Computed values

Task: estimate the DFT-PBEsol result for AuCoNa₂O₄ (No. 6) (-1% isotropic strain within the (100) plane).
Answer: cell parameter a 3.551 angstrom, b 5.675 angstrom, c-axis lattice parameter 5.726 angstrom, density 5.537 g cm⁻³, mean nearest-neighbour distance 1.972 angstrom and minimum first-shell coordination distance d_min of Na 2.298 angstrom

Q: What does a dielectric-dependent hybrid with spin–orbit coupling give for the β-Ga₀.₇₅Al₁.₂₅O₃/β-In₀.₂₅Al₀.₇₅GaO₃ heterojunction on β-Ga₂O₃(010)?
A: The conduction band lineup (β-In0.25Al0.75GaO3 measured from β-Ga0.75Al1.25O3) is -0.772 eV, the theoretical Eg(β-Ga0.75Al1.25O3) is 6.37 eV and the theoretical Eg(β-In0.25Al0.75GaO3) is 5.54 eV.

Task: estimate the DFT (r2SCAN) result for Al₃Ir (No. 194).
Answer: bulk modulus B 165 GPa

Q: What does DFT (r2SCAN) give for LaRh₅ (No. 74)?
A: The principal EFG component Vzz at the La site is 7.44 ×10²¹ V/m², the lanthanum electric field gradient (EFG) asymmetry parameter is 0.22, the size of the La NMR quadrupolar coupling CQ is 37.1 MHz and the maximum lanthanum nuclear quadrupole resonance (NQR) frequency is 7.90 MHz.

Q: What does DFT (r2SCAN) give for CaGaRhY (No. 38)?
A: The shear elastic modulus is 22.6 GPa, the modulus of elasticity is 60.6 GPa, the Poisson's ratio is 0.34, the density is 5.38 g cm⁻³, the bulk modulus is 61.1 GPa and the universal elastic anisotropy index is 0.67.

Q: What does DFT (r2SCAN) give for ordered Ba₀.₅Sr₀.₅O₂ (No. 65) (-0.5% isotropic strain within the (100) plane)?
A: The wavenumber of the lowest-lying optical phonon at the Brillouin zone centre (negative if imaginary) is -99.04 cm⁻¹, the average high-frequency dielectric constant is 3.247 and the directionally averaged long-wavelength refractive index is 1.802.

Q: What does r²SCAN with spin–orbit coupling give for electrons as charge carriers in Cd₂IP₃ (No. 15)?
A: The Seebeck coefficient at room temperature and a carrier concentration of 1e+18 cm⁻³ is -398 μV/K, the Seebeck coefficient at room temperature and a carrier concentration of 1e+19 cm⁻³ is -208 μV/K, the Seebeck coefficient at room temperature and a carrier concentration of 1e+20 cm⁻³ is -70 μV/K and the Seebeck coefficient at room temperature and a carrier concentration of 1e+21 cm⁻³ is -40 μV/K.

Q: What does r²SCAN+rVV10 with HSE06 band edges give for cubic CsH(110) contacted by monoclinic Pt₃Si(101̄) (remark: this method failed a lab check: a barrier's change between two metals on one substrate)?
A: The n-type SBH is 0.97 eV and the p-type SBH is 2.25 eV.

Task: estimate the r²SCAN+rVV10 result for Co₂HfNb₄Se₁₂ (No. 12).
Answer: nearest-neighbour Co–Se distance 2.34 angstrom, nearest-neighbour Nb–Se distance 2.52 angstrom and nearest-neighbour Hf–Se distance 2.59 angstrom

Task: estimate the r²SCAN with spin–orbit coupling result for Cu₃SeTe₃V (No. 160) (remark: The undoped crystal's own electrons and holes change the coefficient by 10 μV/K or more up to 10¹⁸ per cm³ at 600 K and up to 10¹⁹ at 900 K, and the second set's often at heavier doping and lower temperature too. Those values hang on the gap, and on giving electrons and holes the same relaxation time. r2SCAN usually makes a gap too narrow. HSE06 gives these bands a gap of 1.03 eV).
Answer: thermoelectric power of the undoped crystal at 600 K 357 μV/K and thermoelectric power of the undoped crystal at 900 K 270 μV/K

Q: What does r²SCAN+U give for Na2Ba3Cr4F20 (P21/c)?
A: The VB1–VB2 splitting in the spin channel of the VBM is 0.00 eV and the splitting between the highest spin-up and highest spin-down valence states is 2.19 eV.

Q: What does PBEsol+DMFT give for Sc3Pd2Pt (P4/mmm)?
A: The largest lasting magnetic moment of any d shell in the paramagnetic regime is 0.015 Bohr magnetons, the maximum equal-time d-shell moment is 0.738 Bohr magnetons and the m*/m_band is 1.005.

Q: What does HISS give for CGe (No. 156) (under 4 GPa pressure)?
A: The theoretical band gap is 3.22 eV.

Task: estimate the DFT (r2SCAN) result for CoNZr₃ (No. 63).
Answer: normalized volume derivative of the magnetic moment, (V/M)(dM/dV) 2.70 and bulk modulus 159 GPa

Task: estimate the DFT (r2SCAN) result for CaCu₂Ni (No. 166).
Answer: hyperbolic bandwidth 0.00 eV and average interband ε₂ between 800 and 2500 nm 37

Q: What does hybrid DFT (HSE06) give for BaFe2Nb2(PO4)6 (P21/c)?
A: The theoretical Eg (direct) is 4.05 eV.

Q: What does DFT (r2SCAN) give for Na on SiGe(001)?
A: The γ_int is -0.08 J/m^2.

Q: What does DFT (r2SCAN) give for Ca₃N₂Sn₂ (No. 11)?
A: The Re εr at 633 nm wavelength is 9.0 and the imaginary part of the dielectric constant at a wavelength of 633 nm is 8.9.

Q: What does DFT (r2SCAN) give for TiYZn₄ (No. 216)?
A: The plasma frequency ωp is 4.24 eV, the square root of the mean-square Fermi velocity is 4.80 ×10⁵ m/s, the resistivity–mean free path product (ρλ) is 14.8 ×10⁻¹⁶ Ω m² and the spin polarization P of the electric current is -58 %.

Q: What does DFT (r2SCAN) give for Al₄Ge₄La₃ (No. 12)?
A: The 450 nm reflectance is 52 %, the 550 nm reflectance is 51 %, the 633 nm reflectance is 55 % and the 650 nm reflectance is 56 %.

Task: estimate the DFT (r2SCAN) result for Co₃IrTi₄ (No. 166).
Answer: on-site magnetic moment m_Ir 0.16 Bohr magnetons

Task: estimate the DFT (r2SCAN) result for PdRhSn (No. 194).
Answer: Rh-4d N(EF) per eV per Rh atom 0.48, Pd-4d N(EF) per eV per Pd atom 0.21, Sn-5s N(EF) per eV per Sn atom 0.029 and Sn-5p N(EF) per eV per Sn atom 0.25

Task: estimate the BLYP result for B2 RuV (No. 221) (under 4 GPa pressure).
Answer: mean density of states in a window of roughly ±0.2 eV centred on EF 1.899 states/eV per atom and Fermi velocity averaged over the Fermi surface 2.784 10⁵ m/s

Q: What does r²SCAN with spin–orbit coupling give for mobile holes (h⁺) in MoNiP₂ (No. 194) (remark: The undoped crystal's own electrons and holes change the coefficient by 10 μV/K or more up to 10²¹ per cm³ at 300 K, up to 10²¹ at 600 K and up to 10²¹ at 900 K, and the second set's often at heavier doping and lower temperature too. Those values, of which some even have their sign reversed, hang on the overlap, and on giving electrons and holes the same relaxation time. r2SCAN can close a real gap. HSE06 gives these bands no gap)?
A: The Seebeck coefficient at 900 K and a carrier concentration of 1e+20 cm⁻³ is -4 μV/K and the Seebeck coefficient at 900 K and a carrier concentration of 1e+21 cm⁻³ is 0 μV/K.

Task: estimate the r²SCAN+rVV10 result for ScTe2 (Immm).
Answer: Re εr at 633 nm wavelength 9.2 and imaginary part of the dielectric constant at a wavelength of 633 nm 5.5

Task: estimate the DFT (r2SCAN) result for SiZnZr₂ (No. 11).
Answer: C44 130 GPa, C55 78.4 GPa, C66 82.5 GPa, C15 -18.0 GPa, C25 15.9 GPa and C35 -15.1 GPa

Q: What does DFT (r2SCAN) give for Sr6Ag5Zn (Cmmm)?
A: The Sr-4d N(EF) per eV per Sr atom is 1.06, the Ag-4d N(EF) per eV per Ag atom is 0.038 and the Zn-3d N(EF) per eV per Zn atom is 0.006.

Q: What does DFT (r2SCAN) give for Co₃Sn₂Y (No. 191)?
A: The normalized volume derivative of the magnetic moment, (V/M)(dM/dV) is 1.13 and the bulk modulus is 112 GPa.

Task: estimate the hybrid DFT (HSE06) result for a neutral Sr monovacancy (9-fold site) in CoLaMnO₇Sr₂ (No. 107) (periodic cell with 48 atoms).
Answer: mean density of states in a window of roughly ±0.4 eV centred on EF 0.012 states/eV per atom and maximum site-projected spin moment 2.716 Bohr magnetons

Task: estimate the r²SCAN+rVV10 result for K₃Nd₃PaS₈ (No. 166) (remark: 4f levels left out).
Answer: energy above the ground-state hull 26 meV per atom, density 3.94 g cm⁻³, net magnetic moment excluding 4f moments 1 μB per formula unit and formation energy E_f calculated with spin–orbit coupling (SOC) -2.075 eV/atom

Q: What does DFT (r2SCAN) give for CuPd₅Pt₆ (No. 71)?
A: The optical absorption per unit volume of a small spherical particle in water between 400 and 700 nm is 12 μm²/μm³ and the optical absorption per unit volume of a small spherical particle in water between 700 and 1350 nm is 2.2 μm²/μm³.

Q: What does r²SCAN+rVV10 give for a Fe substitutional on Co (site 1 of 4) in Co₈Sc₃Sn (No. 156) (1-in-24 replacement)?
A: The mean density of states in a window of roughly ±0.4 eV centred on EF is 0.852 states/eV per atom, the spin polarization P close to the Fermi level is -56.74 %, the M_tot per cell is 34.79 Bohr magnetons and the maximum site-projected spin moment is 2.768 Bohr magnetons.